DFT results

formula  space group  system  functional  remark  result
ordered Mg₀.₅Hg₀.₅S  Cm  -  r²SCAN  without LO-TO splitting  highest optical phonon frequency at Γ 350 cm⁻¹
CsY(SeO₃)Cl₂  P2₁/c  -  r2SCAN+rVV10  -  elastic constant C11 96.6 GPa; elastic constant C12 17.3 GPa; elastic constant C13 9.4 GPa; elastic constant C22 88.5 GPa; elastic constant C23 5.7 GPa; elastic constant C33 31.2 GPa
praseodymium scandium antimonide (PrScSb)  I4/mmm  -  PBEsol  -  DOS spin polarization near E_F 79.09 %; largest local magnetic moment (spin contribution) 2.480 μB
Sc₄Ag₂HgAl intermetallic  R3̄m  on the lattice of Sc4Ag2ZnAl  r2SCAN+SOC  -  computed energy gap 0.00 eV
indium uranium oxide (InU₃O₁₀)  P1̄  -  HSE06  -  computed energy gap 2.74 eV
BaTiTeO₆  P312  -  r²SCAN  -  mean on-site force constant Φ_ii of Ba 82 N/m; mean on-site force constant Φ_ii of Ti 360 N/m; mean on-site force constant Φ_ii of Te 733 N/m; mean on-site force constant Φ_ii of O 224 N/m
potassium mercury fluoride (KHgF)  P4/nmm  -  r2SCAN+rVV10  -  effective mass of electrons in the (001) plane 0.26 mₑ; electron effective mass m_e* along the c direction 2.4 mₑ
W₂Mo intermetallic  I4/mmm  -  r²SCAN  -  W 5d PDOS per atom integrated over occupied states 4.9; occupied W 5d band center relative to the Fermi level -3.19 eV; Mo 4d PDOS per atom integrated over occupied states 5.2; occupied Mo 4d band center relative to the Fermi level -3.12 eV
VW₂Al intermetallic  Ama2  -  r²SCAN  -  V 3d partial density of states at the Fermi level per eV per V atom 0.84; W 5d partial density of states at the Fermi level per eV per W atom 0.30; Al 3p partial density of states at the Fermi level per eV per Al atom 0.11
URh2Si2  Fmmm  +0.75% biaxial strain in the (110) plane  HSE06  -  net magnetization 0.00 μB per atom
Ca8Mg2Ir  C2/m  -  r²SCAN  -  imaginary part of the interband dielectric function at 3 eV 4.0; imaginary part of the interband dielectric function at 5 eV 2.9
BaCu₂GeSeS₃  P1  -  r2SCAN+SOC  The undoped crystal's own electrons and holes change the coefficient by 10 μV/K or more up to 10¹⁸ per cm³ at 900 K, and the second set's often at heavier doping and lower temperature too. Those values hang on the gap, and on giving electrons and holes the same relaxation time. r2SCAN usually makes a gap too narrow. HSE06 gives these bands a gap of 1.60 eV  Seebeck coefficient along the most conductive principal axis at 600 K without doping -215 μV K⁻¹; Seebeck coefficient along the most conductive principal axis at 900 K without doping -159 μV K⁻¹; thermopower S at 600 K (undoped, direction of second-highest electrical conductivity) -5 μV K⁻¹; thermopower S at 900 K (undoped, direction of second-highest electrical conductivity) -30 μV K⁻¹; undoped Seebeck coefficient along the third-best conducting direction at 600 K -283 μV K⁻¹; undoped Seebeck coefficient along the third-best conducting direction at 900 K -190 μV K⁻¹